{"compound": "NaCl-type lutetium nitride", "method": "vdW-DF-cx", "volume of the unit cell [Å³]": 104.8, "number of atoms in the cell": 8}
{"compound": "NaTi2CP", "space_group": "P4mm", "method": "rSCAN", "volume of the unit cell [Å³]": 95.32, "number of atoms in the cell": 5}
{"compound": "BaPtP", "space_group": "P213", "method": "r2SCAN", "volume of the unit cell (Z = 4) [Å³]": 283.7, "volume per atom [Å³]": 23.64}
{"compound": "V2B3", "space_group": "Cmcm", "method": "SOGGA", "volume of the unit cell [Å³]": 162.0, "number of atoms in the cell": 20}